Calculated properties

compound  symmetry  method  energy above hull [meV/atom]  cohesive energy [eV/atom]  states at Fermi level [per eV per atom]  unenhanced Sommerfeld coefficient [mJ/(mol K²)]  density [g/cm³]
Mg5Pd3Zn  #193  DFT (r2SCAN)  76  2.95  0.38  8.01  5.56